At the r2SCAN+rVV10 and r2SCAN level, In₂Se₂S (I4₁md) shows a strongest Raman line of 200 cm-1, a strongest Raman line percent of area of 25, a strongest Raman line efficiency of 730 ×10⁻⁹ per cm per sr, a total Raman efficiency of 2900 ×10⁻⁹ per cm per sr and a mean electronic permittivity of 4.93.
According to r2SCAN+rVV10 and r2SCAN, defect chalcopyrite CdAl₂Te₄ has a strongest Raman line of 102 cm-1, a strongest Raman line percent of area of 57, a strongest Raman line efficiency of 4100 ×10⁻⁹ per cm per sr, a total Raman efficiency of 7300 ×10⁻⁹ per cm per sr and a mean electronic permittivity of 7.16.
According to DFT-r2SCAN, beryllium monosulfide (P6₃mc) has a strongest Raman line of 563 cm-1, a strongest Raman line percent of area of 41, a strongest Raman line efficiency of 51 ×10⁻⁹ per cm per sr, a total Raman efficiency of 120 ×10⁻⁹ per cm per sr and a mean electronic permittivity of 4.94.
At the DFT-r2SCAN level, Ba₃MgPtO₆ (R3̄c) shows a strongest Raman line of 557 cm-1, a strongest Raman line percent of area of 37, a strongest Raman line efficiency of 390 ×10⁻⁹ per cm per sr, a total Raman efficiency of 1000 ×10⁻⁹ per cm per sr and a mean electronic permittivity of 4.50.
According to r2SCAN+rVV10 and r2SCAN, CaSb₂S₄ (C2) has a strongest Raman line of 339 cm-1, a strongest Raman line percent of area of 21, a strongest Raman line efficiency of 3100 ×10⁻⁹ per cm per sr, a total Raman efficiency of 15000 ×10⁻⁹ per cm per sr and a mean electronic permittivity of 7.21.
According to DFT-r2SCAN, columbite calcium metaniobate has a strongest Raman line of 904 cm-1, a strongest Raman line percent of area of 25, a strongest Raman line efficiency of 370 ×10⁻⁹ per cm per sr, a total Raman efficiency of 1500 ×10⁻⁹ per cm per sr and a mean electronic permittivity of 4.37.
At the r2SCAN+rVV10 and r2SCAN level, CuGaGeTe4 (I-4) shows a strongest Raman line of 133 cm-1, a strongest Raman line percent of area of 41, a strongest Raman line efficiency of 69000 ×10⁻⁹ per cm per sr, a total Raman efficiency of 170000 ×10⁻⁹ per cm per sr and a mean electronic permittivity of 12.98.
According to DFT-r2SCAN, orthorhombic perovskite barium hafnium sulfide has a strongest Raman line of 140 cm-1, a strongest Raman line percent of area of 21, a strongest Raman line efficiency of 450 ×10⁻⁹ per cm per sr, a total Raman efficiency of 2200 ×10⁻⁹ per cm per sr and a mean electronic permittivity of 7.61.